{"compound": "cubic HgZn3S4", "space_group": "P-43m, no. 215", "method": "DFT (r2SCAN)", "remark": "signs depend on the cell's orientation", "Pockels coefficient (r41) [pm/V]": -4.27}
{"compound": "MgLa2", "space_group": "Cmcm", "system": "+1% biaxial strain in the (001) plane", "method": "SevenNet-l3i5 (machine-learned potential)", "energy relative to the unstrained cell [meV/atom]": 1.045, "mean in-plane stress, positive in tension [GPa]": 0.499}
{"compound": "tetragonal Rh2IrO6", "space_group": "P4_2/mnm, no. 136", "method": "DFT (r2SCAN)", "remark": "metallic, and in good metals electrons carry most of the heat", "bulk over shear modulus": 2.60, "longitudinal sound speed [km/s]": 6.90, "transverse sound speed [km/s]": 3.48, "mean sound speed [km/s]": 3.91, "Debye temperature [K]": 532, "minimum lattice thermal conductivity [W/(m K)]": 1.6}
{"compound": "tantalum phosphide (001) [I4_1md]/tantalum nitride (10-11) [P-62m] interface", "method": "r2SCAN+rVV10", "shortest distance across [Å]": 2.04, "contact potential [eV]": 0.470}
{"compound": "rhombohedral Zn4TeSe3", "space_group": "R3m, no. 160", "system": "negative charge carriers (e⁻)", "method": "r2SCAN with spin–orbit coupling", "Seebeck coefficient at 300 K (doping 1e+18 per cm³) [μV/K]": -232, "Seebeck coefficient at 300 K (doping 1e+19 per cm³) [μV/K]": -82, "Seebeck coefficient at 300 K (doping 1e+20 per cm³) [μV/K]": -23}
{"compound": "MgCr2Al10", "space_group": "Cmcm", "method": "DFT (r2SCAN)", "net magnetic moment [μB/atom]": 0.39}
{"compound": "rhombohedral In2(CN2)3", "space_group": "R-3c, no. 167", "system": "holes", "method": "HSE06 with spin–orbit coupling", "highest power factor over relaxation time (300 K) [×10¹⁰ W/(m K² s)]": 18, "highest power factor over relaxation time (600 K) [×10¹⁰ W/(m K² s)]": 30, "highest power factor over relaxation time (900 K) [×10¹⁰ W/(m K² s)]": 35}
{"compound": "glassy Ni0.66Hf0.28Si0.06", "method": "DFT (r2SCAN)", "remark": "a learned potential made the glass; this method failed its lab check", "total thermal conductivity (600 K) [W/(m K)]": 9.72}
{"compound": "AgInGeSe4", "space_group": "I-4", "method": "r2SCAN+rVV10 and r2SCAN", "largest longitudinal e [C/m²]": 0.23, "largest longitudinal d [pC/N]": 6.7, "largest shear d [pC/N]": 19.8, "size of hydrostatic d [pC/N]": 0.0, "largest longitudinal g [mV m/N]": 73.4, "largest thickness coupling k2 [%]": 1.0}
{"compound": "tetragonal Ta2Mn5AlB2", "space_group": "P4/mbm, no. 127", "method": "DFT (r2SCAN)", "log moment slope with log volume": 2.11, "hydrostatic bulk modulus [GPa]": 187}
{"compound": "kesterite CZGeS", "system": "iridium at the zinc position, site fraction 1/4", "method": "DFT (LDA)", "remark": "doubtful: the moment doesn't fit the electron count, so bands are partly filled on this k-mesh", "net spin moment of the cell [μB]": 1.254, "largest spin moment on one atom [μB]": 0.514}
{"compound": "AlGaTe2", "space_group": "Cm", "system": "+3% biaxial strain in the (001) plane, other dimensions held", "method": "HSE06+D3", "theoretical smallest direct gap [eV]": 1.229, "hole mass (harmonic mean over directions) [m_e]": 0.364, "energy relative to the unstrained cell [meV/atom]": 14.27, "mean in-plane stress, positive in tension [GPa]": 2.343}
{"compound": "tetragonal PN4H8At", "space_group": "P4/nbm, no. 125", "method": "hybrid DFT (HSE06)", "theoretical band gap [eV]": 4.38}
{"compound": "Mg2PbGePAs3", "space_group": "P1", "system": "on the lattice of Mg2SnPbPAs3", "method": "hybrid DFT (HSE06)", "mean distance to the nearest neighbour [Å]": 2.507, "mean distance from the Ge site to its 4 nearest neighbours [Å]": 2.452}
{"compound": "monoclinic Y2ZnO4", "space_group": "C2/m, no. 12", "method": "DFT (r2SCAN)", "rms displacement at 298 K (O, a) [Å]": 0.074, "rms displacement at 298 K (O, b) [Å]": 0.085, "rms displacement at 298 K (O, c) [Å]": 0.076}
{"compound": "orthorhombic Ca3Mg8Zn3", "space_group": "Immm, no. 71", "method": "DFT (r2SCAN)", "mean Bader basin volume (Ca) [Å³]": 16.8, "mean Bader basin volume (Mg) [Å³]": 21.7, "mean Bader basin volume (Zn) [Å³]": 38.6}
{"compound": "monoclinic Ra2LaMoO6", "space_group": "C2/m, no. 12", "method": "r2SCAN+U", "field gradient Vzz (Ra) [×10²¹ V/m²]": 7.40, "field gradient's asymmetry (Ra)": 0.44, "field gradient Vzz (La) [×10²¹ V/m²]": 5.80, "field gradient's asymmetry (La)": 0.04, "quadrupole coupling size (La) [MHz]": 28.9, "highest NQR line (La) [MHz]": 6.19}
{"compound": "monoclinic BaN", "space_group": "C2/m, no. 12", "method": "r2SCAN+rVV10", "elastic constant (C11) [GPa]": 68.1, "elastic constant (C12) [GPa]": 21.8, "elastic constant (C13) [GPa]": 15.4, "elastic constant (C22) [GPa]": 67.9, "elastic constant (C23) [GPa]": 23.3, "elastic constant (C33) [GPa]": 59.0}
{"compound": "YLu2Sc3Pd6", "space_group": "Immm", "system": "+1% uniaxial strain along [001]", "method": "BEEF-vdW", "density of states within about 0.4 eV of the Fermi level [states/eV per atom]": 0.699}
{"compound": "orthorhombic Mg2OSe", "space_group": "Pmmn, no. 59", "system": "interstitial selenium", "method": "r2SCAN with HSE06 band edges", "unpaired electrons (charge +2)": 0.00, "unpaired electrons (charge +1)": 1, "unpaired electrons (charge 0)": 0.00, "unpaired electrons (charge -2)": 0.00}
{"compound": "monoclinic CrGe2Br6", "space_group": "C2/m, no. 12", "method": "r2SCAN+U+rVV10 shifted to the HSE06 gap", "theoretical onset above band gap [eV]": 1.10, "onset of direct absorption at 10 per μm [eV]": 4.74, "direct absorption at 589 nm [per μm]": 0.00, "efficiency of an ideal solar cell 0.5 μm thick by direct absorption [%]": 1.4}
{"compound": "orthorhombic VSe5", "space_group": "Cmcm, no. 63", "method": "r2SCAN+rVV10", "mean on site force constant (V) [N/m]": 216, "mean on site force constant (Se) [N/m]": 117}
{"compound": "hexagonal CaAgAs", "space_group": "P6_3mc, no. 186", "method": "r2SCAN shifted to the HSE06 gap", "refractive index at 589 nm (across c)": 4.19, "refractive index at 589 nm (along c)": 4.11}
{"compound": "hexagonal K3SmGa3B12S12I", "space_group": "P6_322, no. 182", "method": "B3LYP", "remark": "4f levels left out", "theoretical band gap [eV]": 3.82, "observed": "optical gap 2.35 eV (diffuse reflectance)"}
{"compound": "tetragonal Li2Ti2RhIrGa2", "space_group": "P-4m2, no. 115", "method": "DFT (r2SCAN)", "mean Bader charge (Li) [e]": 0.83, "mean Bader charge (Ti) [e]": 1.34, "mean Bader charge (Rh) [e]": -1.82, "mean Bader charge (Ir) [e]": -2.21, "mean Bader charge (Ga) [e]": -0.15}
{"compound": "triclinic Y4Zr3O12", "space_group": "P-1, no. 2", "system": "oxygen vacancy migration, ion charge: -2, path: the easiest", "method": "r2SCAN on a learned potential's paths", "migration barrier [eV]": 0.83}
{"compound": "monoclinic HgGeI4", "space_group": "C2/m, no. 12", "method": "r2SCAN with spin–orbit coupling", "r2SCAN gap with the coupling [eV]": 1.05}
{"compound": "hexagonal scandium(III) selenite", "space_group": "P6_3/m, no. 176", "system": "negative charge carriers (e⁻)", "method": "r2SCAN with spin–orbit coupling", "Seebeck coefficient at 600 K (doping 1e+18 per cm³) [μV/K]": -629, "Seebeck coefficient at 600 K (doping 1e+19 per cm³) [μV/K]": -432, "Seebeck coefficient at 600 K (doping 1e+20 per cm³) [μV/K]": -239, "Seebeck coefficient at 600 K (doping 1e+21 per cm³) [μV/K]": -77}
{"compound": "cubic MgBe3Se4", "space_group": "P-43m, no. 215", "method": "DFT (r2SCAN)", "electronic permittivity by r2SCAN": 5.24}
{"compound": "sphalerite-type cadmium(II) telluride", "system": "hydrogen–vacancy defect pair (H_i–V_Te)", "method": "hybrid DFT (HSE06)", "net spin moment (charge +3) [μB]": 0, "net spin moment (charge +1) [μB]": 0, "net spin moment (charge -1) [μB]": 0}
{"compound": "(001) monoclinic Fe2Ir surface", "space_group": "C2/m, no. 12", "system": "11.7 Å slab", "method": "DFT (r2SCAN)", "surface energy [J/m2]": 2.62}
{"compound": "K3BiPu2O9", "space_group": "Cm", "method": "DFT (r2SCAN)", "distance to the next valence band of its spin [eV]": 0.07}